{"formula": "KSrCoH6", "sg": "F-43m", "case": "Ca on K's site, in equilibrium with the phases into which the crystal would decompose", "xc": "r2SCAN with HSE06 band edges", "remark": "further charges may be stable", "E_form at the VBM (q = +1) [eV]": -3.77}
{"formula": "LaPt2/CdS(000-1) Schottky contact", "xc": "r2SCAN", "interface energy E_int [J/m2]": -0.50}
{"formula": "BaCaCdAsBi", "sg": "Cmc2_1", "case": "(100) surface, 6.8 Å film", "xc": "r2SCAN", "calculated smallest valence-to-conduction band gap at the same k-point [eV]": 0.652}
{"formula": "LaNi4Si", "sg": "Cmmm", "xc": "r2SCAN", "Vzz(La) [×10²¹ V/m²]": -9.10, "EFG asymmetry (La)": 0.95, "magnitude of e²qQ/h at the La site [MHz]": 45.3, "highest La NQR frequency [MHz]": 8.78, "Vzz(Si) [×10²¹ V/m²]": 1.68, "EFG asymmetry (Si)": 0.42}
{"formula": "Ag3AsSe4", "sg": "I-42m", "xc": "r2SCAN+rVV10", "electron occupation of the 4d subshell per silver atom": 9.8, "occupied Ag 4d band center relative to the Fermi level [eV]": -3.63, "electron occupation of the 4s subshell per arsenic atom": 1.6, "occupied As 4s band center relative to the Fermi level [eV]": -12.73, "electron occupation of the 4p subshell per arsenic atom": 2.8, "electron occupation of the 4p subshell per selenium atom": 4.6}
{"formula": "Mn4Ge2CN", "sg": "P-3m1", "xc": "r2SCAN", "electron occupation of the 3d subshell per manganese atom": 5.5, "occupied Mn 3d band center relative to the Fermi level [eV]": -3.16, "electron occupation of the 4s subshell per germanium atom": 1.6, "occupied Ge 4s band center relative to the Fermi level [eV]": -8.98, "electron occupation of the 4p subshell per germanium atom": 2.9, "occupied Ge 4p band center relative to the Fermi level [eV]": -3.95}
{"formula": "FeRh8Pt2", "sg": "C2/m", "xc": "r2SCAN", "shortest Rh–Rh distance [Å]": 2.63, "NN Fe–Rh separation [Å]": 2.65, "NN Rh–Pt separation [Å]": 2.69}
{"formula": "Cr2ZrS4", "sg": "C2/m", "xc": "r2SCAN", "D(E) averaged from about 0.2 eV below to about 0.2 eV above EF [states/eV per atom]": 0.359, "spin polarization near the Fermi level [%]": 35.57, "largest single-site spin moment (m_max) [Bohr magnetons]": 3.065}
{"formula": "Sr8Bi5Sb", "sg": "I-4", "xc": "r2SCAN+rVV10", "formation energy from the elements [eV/atom]": -1.12}
{"formula": "AgC4N3", "sg": "Ima2", "xc": "r2SCAN+rVV10", "average Bader volume per Ag atom [Å^3]": 21.9, "average Bader volume per C atom [Å^3]": 9.6, "average Bader volume per N atom [Å^3]": 19.5}
{"formula": "La2PdPt3Al4", "sg": "P-4m2", "xc": "r2SCAN", "La 5d projected DOS at the Fermi level (states/eV per La atom)": 1.03, "La 4f projected DOS at the Fermi level (states/eV per La atom)": 0.11, "Pd 4d projected DOS at the Fermi level (states/eV per Pd atom)": 0.28, "Pt 5d projected DOS at the Fermi level (states/eV per Pt atom)": 0.29, "Al 3p projected DOS at the Fermi level (states/eV per Al atom)": 0.70}
{"formula": "CuSiSO2", "sg": "Pmc2_1", "case": "at 4 GPa", "xc": "r2SCAN+D3(BJ)", "lowest ω_opt(Γ) (< 0 if imaginary) [cm^-1]": 75.32}